First-principles data

Crystal & Space group & Method & Remark & Result \\
\hline
Ta2Cs4S11 & Pca21, No. 29 & the Bethe-Salpeter equation (on r²SCAN's bands) & - & binding energy of the lowest singlet exciton by the Bethe-Salpeter equation 0.967 eV; separation of the lowest singlet from the first that isn't dark 0.000 meV \\
Re2LuBa4O12 & R-3m, No. 166 & r2SCAN & may be too low, without LO-TO splitting & highest phonon frequency 835 cm-1 \\
ScPd2ZnAl2 & P-3m1 & r2SCAN & - & electrons per atom (filled shells, Al 3p) 2.5; band centre from the Fermi level (filled shells, Al 3p) -3.42 eV \\
P41212 TeO2(110) on I-42d AgGaS2(101) & - & r²SCAN+rVV10 with HSE06 band edges & - & valence offset (film less substrate) -1.09 eV; conduction offset (film less substrate) 0.768 eV \\